DFT-HSE06 gives RbSr₂AtO₆ (R-3, #148) a computed band gap of 2.96 eV. PBE0 predicts that a pair made of a F-for-O substitution and a Sr-for-Hf substitution in ferroelectric orthorhombic hafnia has a (−3/−1) CTL above the VBM of 6.14 eV. DFT-r2SCAN gives a pair made of a P-for-Si substitution and a vacancy on the Si sublattice in beta-silicon carbide (remark: P_Si–v_Si(+1) can rearrange into a lower defect; P_Si–v_Si can rearrange into a lower defect) a (0/+1) CTL above the VBM of 0.47 eV. r²SCAN+U predicts that Sr₂ScWO₆ (P-1, #2) has an antiferromagnetic transition temperature of 48 K, a T_ord (mean field) of 100 K, a Curie-Weiss temperature θ_CW of -97 K, an energy width of the spin-wave spectrum of 53 meV, a maximum magnon velocity of 34 km/s and a min. magnon speed of 1.7 km/s. DFT-r2SCAN gives DyMoB4 (Pbam) a root-mean-square displacement of boron atoms along a at 298 K of 0.059 Å, an rms vibrational amplitude of B in the b direction at 298 K of 0.058 Å and a root-mean-square displacement of boron along the c axis at 298 K of 0.063 Å. r²SCAN with spin–orbit coupling gives mobile holes (h⁺) in SrTe₂ (I4/mcm, #140) (remark: The undoped crystal's own electrons and holes change the coefficient by 10 μV/K or more up to 10¹⁸ per cm³ at 600 K and up to 10¹⁹ at 900 K, and the second set's often at heavier doping and lower temperature too. Those values, of which some even have their sign reversed, hang on the gap, and on giving electrons and holes the same relaxation time. r2SCAN usually makes a gap too narrow. HSE06 gives these bands a gap of 0.84 eV) a Seebeck coefficient α for a doping density of 1e+18/cm³ at 600 K of 239 uV/K, a Seebeck coefficient α for a doping density of 1e+19/cm³ at 600 K of 290 uV/K and a Seebeck coefficient α for a doping density of 1e+20/cm³ at 600 K of 125 uV/K. DFT-r2SCAN predicts that AgB₃O₅ (Pna2₁, #33) (T/K = 600) has a κ_L along a in a single 100 nm grain of 1.9 W m-1 K-1, a lattice thermal conductivity along the b axis within a single 100 nm grain of 1.8 W m-1 K-1 and a lattice contribution to the thermal conductivity along c within one grain of size 100 nm of 1.9 W m-1 K-1. r²SCAN+rVV10 gives BiAsSe₃ (P2₁/m, #11) an electric field gradient V_zz at Bi of -10.2 ×10²¹ V/m², a bismuth electric field gradient (EFG) asymmetry parameter of 0.07, a magnitude of the Bi quadrupole coupling constant of 104 MHz, a highest-frequency Bi NQR line of 17.3 MHz, an electric field gradient V_zz at As of -9.92 ×10²¹ V/m² and an arsenic electric field gradient (EFG) asymmetry parameter of 0.44. DFT-HSE06 gives CaPbC₂O₆ (R-3, #148) a computed band gap of 5.64 eV. DFT-r2SCAN gives Ga3AlP4 (P-43m) (remark: signs depend on the cell's orientation) a nonlinear optical coefficient d14 of 34.7 pm/V. DFT-PBEsol gives magnesiocoulsonite (MgV₂O₄) (remark: not the ground state) a wavenumber of the lowest-lying optical phonon at the Brillouin zone centre (negative if imaginary) of 24.78 cm^-1. DFT-r2SCAN predicts that a (110) slab of Li₄Cu₂NbVS₈ (P-4m2, #115) (remark: may be polar) has a surface energy γ of 0.48 J m⁻². r²SCAN+rVV10 gives Ba₂AuSe (Pmmn, #59) (T/K = 300) a median phonon mean free path for heat conduction of 14 nm, a median velocity of the phonons responsible for heat conduction of 1.3 km/s and a median lifetime of the phonons responsible for heat conduction of 11 ps. vdW-DF2 gives Sr₂InNbO₆ (Fm-3m, #225) an E_form of -2.93 eV per atom. DFT-HSE06 gives Tl2CaBr8 (C2/m) a computed E_g^dir of 2.33 eV, a computed electronic band gap E_g with SOC included of 2.21 eV and a computed minimum direct band gap with spin-orbit coupling of 2.21 eV. DFT-r2SCAN gives Hf2PdH2 (I4/mmm) a mean Bader atomic volume of hafnium of 13.9 Å³, a mean Bader atomic volume of palladium of 22.4 Å³ and a mean Bader atomic volume of hydrogen of 6.0 Å³. DFT-HSE06 predicts that LiPbIrH₆ (F-43m, #216) has an E_form of -0.20 eV per atom. DFT-r2SCAN gives the (11-21) surface of YIr3Ga2 (P6/mmm) (ending in half a plane of Ir over YIr2Ga2) a displacement of surface iridium atoms away from the middle of the slab of -0.49 Å. r²SCAN with spin–orbit coupling predicts that Cu₂ZnSiSe₂S₂ (Fmm2, #42) has an intrinsic carrier concentration at 900 K of 3.3e+16 per cm³. optB88-vdW gives Ba2In2Se5 (Pbca) a computed band gap of 1.29 eV. r²SCAN+rVV10 gives C₃₂H₃₀Ag₂N₄O₈ (P-1, #2) an average volume per atom of 9.1 Å³ per atom. DFT-r2SCAN predicts that ordered Sr₀.₅Ca₀.₅CuP (P-3m1, #164) has a single-crystal elastic constant C11 of 182 GPa, a single-crystal elastic constant C12 of 39.9 GPa, a single-crystal elastic constant C13 of 38.3 GPa, a single-crystal elastic constant C33 of 110 GPa, a single-crystal elastic constant C44 of 45.7 GPa and a single-crystal elastic constant C14 of 4.4 GPa. r²SCAN+U+rVV10 predicts that ordered Cs₀.₅K₀.₅MnBr₃ (C2/c, #15) has an energy above the hull (EAH) of 88 meV atom⁻¹ and a mass per unit volume of 3.47 g cm⁻³. r²SCAN+rVV10 shifted to the HSE06 gap gives C₄H₆CuN₃ (I-42d, #122) a n(E ⊥ c) at 589 nm of 1.88 and a c-axis refractive index at 589 nm of 1.82.